Calculated properties

Task: estimate the DFT (r2SCAN) result for BaHgSi (space group P63/mmc).
Answer: unit-cell volume (Z = 2) 178.2 Å³

Q: What does hybrid DFT (HSE06) give for ordered Cs0.4K0.6Cl0.2I0.8 (space group Immm)?
A: The cell volume (20 atoms) is 974.8 Å³ and the volume per atom is 48.74 Å³.

Q: What does DFT (r2SCAN) give for BaPtSb (space group P-6m2)?
A: The unit cell volume (3 atoms) is 89.51 Å³.

Task: estimate the PET-OMat-S (machine-learned potential) result for FeB2 (space group P6/mmm).
Answer: unit-cell volume (3 atoms) 21.85 Å³